Calculations on Hf2ZrSTeSe4 [Cm] with rev-vdW-DF2 yield a volume of the conventional unit cell (Z = 2) of 460.1 Å³.

With SCAN+rVV10, we obtain for Sr3STe2 [I4/mmm] a volume of the conventional unit cell (Z = 2) of 408.7 Å³.

Calculations on TiNb4 [I4/m] with SevenNet-0 (machine-learned potential) yield a volume of the conventional unit cell of 180.1 Å³, a number of atoms in the cell of 10 and a volume per atom of 18.01 Å³.

With DFT-PBE, we obtain for gamma-TiCu [P4/nmm] a volume of the conventional unit cell of 57.80 Å³ and a number of atoms in the cell of 4.

Calculations on ZrTa3Si4 [Pmm2] with MACE-MPA-0 (machine-learned potential) yield a volume of the conventional unit cell (Z = 1) of 130.3 Å³ and a volume per atom of 16.29 Å³.

Calculations on Hf2Pd3Ag [P4mm] with BEEF-vdW yield a volume of the conventional unit cell (Z = 1) of 106.8 Å³.

Calculations on Cs3P7 [P41] with DFT-r2SCAN yield a volume of the conventional unit cell of 1416 Å³ and a number of formula units Z of 4.

With revPBE, we obtain for yttrium orthoaluminate (YAlO3) [R-3] a volume of the conventional unit cell (hexagonal axes, 30 atoms) of 351.6 Å³ and a volume per atom of 11.72 Å³.